| Formula | Space group | Case | Method | Remark | Result |
|---|---|---|---|---|---|
| cubic ScPt3(111) deposited on hexagonal BN(0001) | - | - | r2SCAN+rVV10 | - | shortest distance across the interface 2.94 Å; interface dipole 1.05 eV |
| tetragonal K3Mg2RbSb2 | P4mm | - | r2SCAN | the magnetic order is undecided | maximum local moment m_max 0.05 μ_B; volume magnetization μ0M 0.00 T; absolute value of the spin polarization at EF 2 % |
| Sr2(CN2)Cl2 | C2/m | interstitial Sr | r2SCAN with HSE06 band edges | further charges may be stable | zero-phonon energy for hole capture at a centre of charge 0 3.80 eV; relaxation energy for hole capture in charge state 0 1.19 eV; average phonon energy for hole capture in charge state 0 86 meV; classical barrier for nonradiative hole capture in charge state 0 1.42 eV; free-to-bound emission peak (radiative hole capture, initial q = 0) 2.60 eV; full width at half maximum of the emission band at room temperature for hole capture at charge 0 0.78 eV |
| Re(0001) on a zircon-structured ZrSiO4(100) substrate | - | - | r2SCAN+rVV10 | this method failed a lab check: a work of adhesion's change between two substrates | reversible work per unit area to separate the interface into two free surfaces 1.13 J/m^2; interfacial work of adhesion (bounded above by 2γ of the metal) 1.13 J/m^2; contact angle θ 130 ° |
| tetragonal In6Ni4Y | I-42m | - | r2SCAN | - | Fermi-level density of states 0.28 per eV per atom |
| rhombohedral Ga3InP3Sb | R3m | - | HSE06 | - | volume 24 Å3/atom |
| monoclinic K2Se4SrTh | P2/m | - | r2SCAN+rVV10 | - | b-axis hole effective mass 0.63 m₀; m* of holes at 8° from the normal to (100) 1.2 m₀; hole band mass in a direction inclined at 8° to [001] 3.7 m₀ |
| tetragonal HgMgP4Sn2 | I-4 | - | r2SCAN+rVV10 | - | per-axis rms displacement of Mg atoms from equilibrium at 298 K 0.115 Å; per-axis rms displacement of Hg atoms from equilibrium at 298 K 0.138 Å; per-axis rms displacement of Sn atoms from equilibrium at 298 K 0.098 Å; per-axis rms displacement of P atoms from equilibrium at 298 K 0.101 Å |